| Crystal | Space group | Functional | Remark | Formation energy per atom [eV atom⁻¹] |
|---|---|---|---|---|
| AgPtIrO6 (silver platinum iridium oxide) | #163 | DFT-r2SCAN | - | -0.52 |
| intermetallic Zr4AuAg | #123 | DFT-HSE06 | doubtful: it includes the strain energy of another functional's geometry | -0.28 |